{"compound": "RuIrO3", "space_group": "Pm", "method": "r2SCAN meta-GGA", "cell volume V [Å³]": 769.3, "number of formula units Z": 14}
{"compound": "Ag6Mn5AuF36", "space_group": "P-1", "method": "r2SCANh", "cell volume V [Å³]": 623.0, "number of formula units Z": 1, "volume per atom [Å³]": 12.98}
{"compound": "YCd5", "space_group": "F-43m", "method": "r2SCAN meta-GGA", "cell volume V (24 atoms) [Å³]": 555.7}
{"compound": "MgCo5Al4", "space_group": "C2/m", "method": "r2SCAN meta-GGA", "cell volume V [Å³]": 231.2, "number of formula units Z": 2}
{"compound": "SmPdAs", "space_group": "P63mc", "method": "r2SCAN meta-GGA", "cell volume V (Z = 2) [Å³]": 124.7}
{"compound": "Pr2SnGe2", "space_group": "P4/mbm", "method": "DFT (PBEsol)", "cell volume V [Å³]": 236.8, "number of formula units Z": 2}
{"compound": "Sr2ZrPbO6", "space_group": "Amm2", "method": "CHGNet 0.3.0 (machine-learned potential)", "cell volume V (Z = 2) [Å³]": 307.5, "volume per atom [Å³]": 15.37}
{"compound": "CdHgBe2S4", "space_group": "P3m1", "method": "r2SCAN meta-GGA", "cell volume V [Å³]": 157.4, "number of atoms in the cell": 8, "volume per atom [Å³]": 19.68}
{"compound": "CaNi4Ge6", "space_group": "I-42m", "method": "SevenNet-l3i5 (machine-learned potential)", "cell volume V (Z = 2) [Å³]": 351.3, "volume per atom [Å³]": 15.97}
{"compound": "Mg2Cd2PdPtCu6", "space_group": "R3m", "method": "PET-OMat-S (machine-learned potential)", "cell volume V (hexagonal axes, Z = 3) [Å³]": 550.5}
{"compound": "SrY2P", "space_group": "R-3m", "method": "MACE-MPA-0 (machine-learned potential)", "cell volume V (hexagonal axes, 12 atoms) [Å³]": 404.9}
{"compound": "LiBiO2", "space_group": "P4/nmm", "method": "vdW-DF3-opt2", "cell volume V (8 atoms) [Å³]": 111.4}